Computed values

- Ag2InAlO4 in P-3m1, Al vacancy: r2SCAN with HSE06 band edges (remark: further charges may be stable) zero phonon line (electron capture at charge -2) 0.65 eV, relaxation energy (electron capture at charge -2) 0.43 eV, mean phonon energy (electron capture at charge -2) 60 meV, lower bound on the Huang Rhys factor (electron capture at charge -2) 7.2, classical barrier to nonradiative capture (electron capture at charge -2) 0.03 eV
- Li7NbO6 in R3, Mg on Li's site, site 3a at 0 0 0: r2SCAN with HSE06 band edges (remark: further charges may be stable; The perfect crystal gains by a distortion that a defect or a carrier set off in another calculation, so it is probably unstable at 0 K, and these numbers are for the undistorted form) zero phonon line (hole capture at charge 0) 4.04 eV, relaxation energy (hole capture at charge 0) 1.05 eV, mean phonon energy (hole capture at charge 0) 84 meV, lower bound on the Huang Rhys factor (hole capture at charge 0) 12.4, classical barrier to nonradiative capture (hole capture at charge 0) 2.13 eV, emission peak if radiative (hole capture at charge 0) 2.99 eV
- Na3AgO2 in #72, N-for-O substitution: r2SCAN with HSE06 band edges zero phonon line (hole capture at charge -1) 1.61 eV, relaxation energy (hole capture at charge -1) 0.42 eV, mean phonon energy (hole capture at charge -1) 46 meV, lower bound on the Huang Rhys factor (hole capture at charge -1) 9.1, classical barrier to nonradiative capture (hole capture at charge -1) 0.85 eV, emission peak if radiative (hole capture at charge -1) 1.19 eV
- ordered Mg0.25Hg0.75Se in #215, Mg vacancy defect: r2SCAN+rVV10 with HSE06 band edges (remark: further charges may be stable) zero phonon line (electron capture at charge +4) 0.53 eV, relaxation energy (electron capture at charge +4) 0.57 eV, mean phonon energy (electron capture at charge +4) 17 meV, lower bound on the Huang Rhys factor (electron capture at charge +4) 32.7, classical barrier to nonradiative capture (electron capture at charge +4) 0.00 eV
- Ca2BiVO6 in Cmc21, F on O's site, site 8b at 0.15 0.5 0.75: r2SCAN with HSE06 band edges (remark: further charges may be stable) zero phonon line (hole capture at charge 0) 2.97 eV, relaxation energy (hole capture at charge 0) 0.94 eV, mean phonon energy (hole capture at charge 0) 77 meV, lower bound on the Huang Rhys factor (hole capture at charge 0) 12.2, classical barrier to nonradiative capture (hole capture at charge 0) 1.09 eV, emission peak if radiative (hole capture at charge 0) 2.03 eV
- YZnAsO in #129, antisite As on the O sublattice: r2SCAN with HSE06 band edges zero phonon line (hole capture at charge -1) 1.13 eV, relaxation energy (hole capture at charge -1) 0.73 eV
- Sr6Sc2Al4O15 in C2, Mg on Al's site, site 4c at 0.19 0.04 0.76: r2SCAN with HSE06 band edges (remark: further charges may be stable) zero phonon line (electron capture at charge 0) 4.39 eV, relaxation energy (electron capture at charge 0) 1.40 eV, mean phonon energy (electron capture at charge 0) 55 meV, lower bound on the Huang Rhys factor (electron capture at charge 0) 25.3, classical barrier to nonradiative capture (electron capture at charge 0) 1.59 eV, emission peak if radiative (electron capture at charge 0) 2.99 eV
- 4H-carborundum in #186, Ta at an interstitial site: DD-RSH-CAM zero phonon line (hole capture at charge +1) 1.80 eV, relaxation energy (hole capture at charge +1) 0.32 eV, mean phonon energy (hole capture at charge +1) 90 meV, lower bound on the Huang Rhys factor (hole capture at charge +1) 3.5, classical barrier to nonradiative capture (hole capture at charge +1) 1.75 eV, emission peak if radiative (hole capture at charge +1) 1.48 eV
- magnesium germanium diarsenide in #122, antisite Mg on the Ge sublattice: HSE06 (remark: further charges may be stable) zero phonon line (electron capture at charge -1) 1.08 eV, relaxation energy (electron capture at charge -1) 0.15 eV, mean phonon energy (electron capture at charge -1) 29 meV, lower bound on the Huang Rhys factor (electron capture at charge -1) 5.3, classical barrier to nonradiative capture (electron capture at charge -1) 1.40 eV, emission peak if radiative (electron capture at charge -1) 0.93 eV
- pyrochlore Sc2Si2O7 in Fd-3m, Cl on O's site, site 48f at 0.43 0.12 0.12: r2SCAN with HSE06 band edges (remark: further charges may be stable) zero phonon line (hole capture at charge 0) 4.88 eV, relaxation energy (hole capture at charge 0) 0.76 eV, mean phonon energy (hole capture at charge 0) 77 meV, lower bound on the Huang Rhys factor (hole capture at charge 0) 9.9, classical barrier to nonradiative capture (hole capture at charge 0) 5.58 eV, emission peak if radiative (hole capture at charge 0) 4.12 eV
- lanthanum orthoantimonate in #14, N-for-O substitution, site 4e at 0.26 0.56 0.47: r2SCAN with HSE06 band edges zero phonon line (electron capture at charge 0) 2.88 eV, relaxation energy (electron capture at charge 0) 1.21 eV, mean phonon energy (electron capture at charge 0) 53 meV, lower bound on the Huang Rhys factor (electron capture at charge 0) 22.7, classical barrier to nonradiative capture (electron capture at charge 0) 0.57 eV, emission peak if radiative (electron capture at charge 0) 1.67 eV
- GaAlO3 in R32, Al vacancy: r2SCAN with HSE06 band edges zero phonon line (electron capture at charge -2) 3.32 eV, relaxation energy (electron capture at charge -2) 1.33 eV, mean phonon energy (electron capture at charge -2) 69 meV, lower bound on the Huang Rhys factor (electron capture at charge -2) 19.4, classical barrier to nonradiative capture (electron capture at charge -2) 0.74 eV, emission peak if radiative (electron capture at charge -2) 1.98 eV
- CuInW2O8 in #15, O vacancy defect, site 8f at 0.13 0.32 0.1: r2SCAN with HSE06 band edges (remark: further charges may be stable) zero phonon line (electron capture at charge +2) 1.09 eV, relaxation energy (electron capture at charge +2) 0.62 eV, mean phonon energy (electron capture at charge +2) 37 meV, classical barrier to nonradiative capture (electron capture at charge +2) 0.09 eV, emission peak if radiative (electron capture at charge +2) 0.47 eV, emission width at 300 K (electron capture at charge +2) 0.45 eV
- niobium trisulphide-I, S vacancy defect, site 2i at 0.38 0.38 0.19: r2SCAN+rVV10 with HSE06 band edges zero phonon line (electron capture at charge +1) 0.71 eV, relaxation energy (electron capture at charge +1) 0.28 eV, mean phonon energy (electron capture at charge +1) 26 meV, lower bound on the Huang Rhys factor (electron capture at charge +1) 10.8, classical barrier to nonradiative capture (electron capture at charge +1) 0.16 eV, emission peak if radiative (electron capture at charge +1) 0.43 eV
- YAgTe2 in #113, antisite Y on the Ag sublattice: r2SCAN+rVV10 with HSE06 band edges zero phonon line (hole capture at charge +1) 1.00 eV, relaxation energy (hole capture at charge +1) 0.25 eV, emission peak if radiative (hole capture at charge +1) 0.74 eV, emission width at 300 K (hole capture at charge +1) 0.27 eV
- trilithium niobate in #217, Ti-for-Nb substitution: r2SCAN with HSE06 band edges (remark: further charges may be stable) zero phonon line (electron capture at charge 0) 4.37 eV, relaxation energy (electron capture at charge 0) 1.05 eV, mean phonon energy (electron capture at charge 0) 69 meV, lower bound on the Huang Rhys factor (electron capture at charge 0) 15.3, classical barrier to nonradiative capture (electron capture at charge 0) 2.62 eV, emission peak if radiative (electron capture at charge 0) 3.32 eV
- ordered In0.75Al0.25N in #8, In vacancy defect, site 2a at 0.24 0 0.91: r2SCAN with HSE06 band edges (remark: further charges may be stable) zero phonon line (hole capture at charge +1) 0.72 eV, relaxation energy (hole capture at charge +1) 0.62 eV, mean phonon energy (hole capture at charge +1) 49 meV, classical barrier to nonradiative capture (hole capture at charge +1) 0.00 eV
- Sr2TiO3F2 in #129, N-for-O substitution, site 4f at 0.75 0.25 0.29: r2SCAN with HSE06 band edges (remark: further charges may be stable) zero phonon line (electron capture at charge 0) 2.12 eV, relaxation energy (electron capture at charge 0) 1.26 eV, mean phonon energy (electron capture at charge 0) 63 meV, lower bound on the Huang Rhys factor (electron capture at charge 0) 19.9, classical barrier to nonradiative capture (electron capture at charge 0) 0.15 eV, emission peak if radiative (electron capture at charge 0) 0.86 eV
- NaHf2(AsO4)3 in R-3c, Si on As's site: r2SCAN with HSE06 band edges (remark: further charges may be stable) zero phonon line (electron capture at charge 0) 4.42 eV, relaxation energy (electron capture at charge 0) 1.48 eV, mean phonon energy (electron capture at charge 0) 68 meV, lower bound on the Huang Rhys factor (electron capture at charge 0) 21.7, classical barrier to nonradiative capture (electron capture at charge 0) 1.46 eV, emission peak if radiative (electron capture at charge 0) 2.94 eV
- sodium metathioborate in #167, F-for-S substitution, site 18e at 0.24 0 0.25: r2SCAN with HSE06 band edges zero phonon line (hole capture at charge 0) 2.52 eV, relaxation energy (hole capture at charge 0) 1.35 eV, mean phonon energy (hole capture at charge 0) 61 meV, classical barrier to nonradiative capture (hole capture at charge 0) 0.25 eV, emission peak if radiative (hole capture at charge 0) 1.16 eV, emission width at 300 K (hole capture at charge 0) 0.74 eV
- Rb2SeI2Cl4 in #87, S-for-Cl substitution: r2SCAN+rVV10 with HSE06 band edges zero phonon line (electron capture at charge 0) 0.80 eV, relaxation energy (electron capture at charge 0) 0.78 eV, mean phonon energy (electron capture at charge 0) 19 meV, lower bound on the Huang Rhys factor (electron capture at charge 0) 40.4, classical barrier to nonradiative capture (electron capture at charge 0) 0.00 eV
- BaAs2 in #7, As vacancy defect, site 2a at 0.11 0.49 0.24: r2SCAN+rVV10 with HSE06 band edges zero phonon line (electron capture at charge 0) 0.45 eV, relaxation energy (electron capture at charge 0) 0.53 eV, mean phonon energy (electron capture at charge 0) 7 meV, lower bound on the Huang Rhys factor (electron capture at charge 0) 74.7, classical barrier to nonradiative capture (electron capture at charge 0) 0.00 eV
- olivine-type Mg2SnS4, Al-for-Sn substitution: r2SCAN with HSE06 band edges zero phonon line (electron capture at charge 0) 2.48 eV, relaxation energy (electron capture at charge 0) 0.71 eV, mean phonon energy (electron capture at charge 0) 32 meV, lower bound on the Huang Rhys factor (electron capture at charge 0) 22.1, classical barrier to nonradiative capture (electron capture at charge 0) 1.12 eV, emission peak if radiative (electron capture at charge 0) 1.78 eV
- Mg3HgTe4 in P-43m, Li on Hg's site: r2SCAN+rVV10 with HSE06 band edges (remark: further charges may be stable) zero phonon line (electron capture at charge 0) 1.64 eV, relaxation energy (electron capture at charge 0) 0.51 eV, mean phonon energy (electron capture at charge 0) 22 meV, lower bound on the Huang Rhys factor (electron capture at charge 0) 22.9, classical barrier to nonradiative capture (electron capture at charge 0) 0.63 eV, emission peak if radiative (electron capture at charge 0) 1.13 eV
- α-silver gallate in #166, O self-interstitial: HSE06 zero phonon line (electron capture at charge +1) 1.62 eV, relaxation energy (electron capture at charge +1) 0.38 eV, emission peak if radiative (electron capture at charge +1) 1.24 eV, emission width at 300 K (electron capture at charge +1) 0.38 eV
- BaPdS2 in #63, antisite Pd on the Ba sublattice: r2SCAN+rVV10 with HSE06 band edges zero phonon line (hole capture at charge -2) 1.04 eV, relaxation energy (hole capture at charge -2) 0.21 eV, mean phonon energy (hole capture at charge -2) 21 meV, lower bound on the Huang Rhys factor (hole capture at charge -2) 9.7, classical barrier to nonradiative capture (hole capture at charge -2) 0.83 eV, emission peak if radiative (hole capture at charge -2) 0.83 eV
- zirconium(IV) silicate in #141, antisite Si on the Zr sublattice: HSE06 zero phonon line (hole capture at charge -1) 4.99 eV, mean phonon energy (hole capture at charge -1) 57 meV
- BaSrTiS4 in P21/m, Ti vacancy: r2SCAN+rVV10 with HSE06 band edges (remark: further charges may be stable) zero phonon line (hole capture at charge +1) 1.61 eV
- LaAg3P2S8 in #15, As-for-S substitution, site 8f at 0.13 0.05 0.02: r2SCAN with HSE06 band edges zero phonon line (electron capture at charge 0) 1.64 eV, relaxation energy (electron capture at charge 0) 0.31 eV, mean phonon energy (electron capture at charge 0) 38 meV, emission peak if radiative (electron capture at charge 0) 1.34 eV, emission width at 300 K (electron capture at charge 0) 0.32 eV
- In2TeSe4 in I4/m, Sb on Te's site: r2SCAN+rVV10 with HSE06 band edges zero phonon line (hole capture at charge -1) 1.71 eV, relaxation energy (hole capture at charge -1) 0.16 eV, emission peak if radiative (hole capture at charge -1) 1.55 eV, emission width at 300 K (hole capture at charge -1) 0.21 eV
- LuBi(BO3)2 in #148, Ni-for-Lu substitution: r2SCAN with HSE06 band edges zero phonon line (hole capture at charge -3) 4.04 eV, relaxation energy (hole capture at charge -3) 1.01 eV, emission peak if radiative (hole capture at charge -3) 3.03 eV, emission width at 300 K (hole capture at charge -3) 0.60 eV
- magnesium metaphosphate in #15, Mg self-interstitial: r2SCAN with HSE06 band edges (remark: further charges may be stable) zero phonon line (hole capture at charge 0) 3.91 eV, relaxation energy (hole capture at charge 0) 1.62 eV, mean phonon energy (hole capture at charge 0) 73 meV, lower bound on the Huang Rhys factor (hole capture at charge 0) 22.3, classical barrier to nonradiative capture (hole capture at charge 0) 0.81 eV, emission peak if radiative (hole capture at charge 0) 2.29 eV